compound, space group, functional, remark, "log₁₀ D*_F (800 K, perfect crystal, MD with DFT-corrected potential, value or upper limit) [cm²/s]", log σ_ion (or upper bound) for F in the ideal lattice at T = 800 K [log₁₀ of S/cm]
TlCdZrF7, Cmcm, "PET-MAD corrected by r2SCAN, by classical dynamics", an upper limit, -6.22, -1.54